{"formula": "Sc3Be3Si2B", "sg": "P-62m", "xc": "DFT (PBE)", "unit cell volume (9 atoms) [Å³]": 123.3}
{"formula": "Th3Tl5", "sg": "Cmcm, #63", "xc": "MACE-MPA-0 (machine-learned potential)", "unit-cell volume [Å³]": 920.6, "number of formula units Z": 4, "volume per atom [Å³]": 28.77}
{"formula": "CuRh", "sg": "P-6m2, #187", "xc": "DFT (PBE)", "volume of the unit cell (Z = 1) [Å³]": 26.56}
{"formula": "IrLi2O6Sc", "sg": "P2_1/c, #14", "xc": "r2SCAN meta-GGA", "unit-cell volume (Z = 2) [Å³]": 204.4, "volume per atom [Å³]": 10.22}
{"formula": "HoRh", "sg": "Pm-3m", "xc": "revTPSS", "unit cell volume (Z = 1) [Å³]": 38.08}
{"formula": "La4ZnSn8", "sg": "Pmm2", "xc": "r2SCAN meta-GGA", "volume of the conventional unit cell (13 atoms) [Å³]": 374.8}
{"formula": "InGa3N2As2", "sg": "P3m1", "xc": "SCAN+rVV10", "cell volume V [Å³]": 141.6, "number of formula units Z": 1, "volume per atom [Å³]": 17.70}
{"formula": "Ni3Pd13Te2", "sg": "P321, #150", "xc": "r2SCAN meta-GGA", "volume of the conventional unit cell (Z = 1) [Å³]": 273.1, "volume per atom [Å³]": 15.17}
{"formula": "Cu", "sg": "Fm-3m", "xc": "DFT (PBEsol)", "unit-cell volume (4 atoms) [Å³]": 45.30}
{"formula": "FHfN", "sg": "P2_1/c, #14", "xc": "r2SCANh", "unit cell volume [Å³]": 148.1, "number of formula units Z": 4}
{"formula": "BiSb3Se2Te4", "sg": "Cm, #8", "xc": "PET-OMat-S (machine-learned potential)", "cell volume [Å³]": 672.9, "number of formula units Z": 2}
{"formula": "MoSi", "sg": "P2_13, #198", "xc": "r2SCAN meta-GGA", "volume of the conventional unit cell (8 atoms) [Å³]": 114.6}